Simulation summary

At the r2SCAN meta-GGA level, the Hf₂S(101̄0) surface (P6₃/mmc) (outermost layer a half-occupied layer of S, subsurface Hf) shows a surface energy of 1.84 J m⁻².
At the r2SCAN meta-GGA level, the Au₂Hf(211) surface (I4/mmm) shows a surface energy of 1.57 J m⁻².
According to r2SCAN meta-GGA, the ordered Ta₀.₂Nb₀.₈C(011) surface (Immm) (outermost layer a half-occupied layer of C, subsurface Nb, C, Nb, C and Ta) has a surface energy of 2.15 J m⁻².
At the HSE06 hybrid DFT level, the AgAu₄Pd₄(100) surface (I4/mmm) (4.2 Å slab) (remark: doubtful: it includes the strain energy of another functional's geometry) shows a surface energy of 1.35 J m⁻².
At the r2SCAN meta-GGA level, the AlHf₂N MAX phase(202̄1) surface shows a surface energy of 1.87 J m⁻².
According to r2SCAN meta-GGA, the OsNbTi₄(101) surface (C2/m) has a surface energy of 2.32 J m⁻².
According to r2SCAN meta-GGA, the SnZr₂(013) surface (Pnma) has a surface energy of 1.49 J m⁻².
At the r²SCAN+rVV10 level, the SnGaAgS₄(110) surface (I4̄) shows a surface energy of 0.69 J m⁻².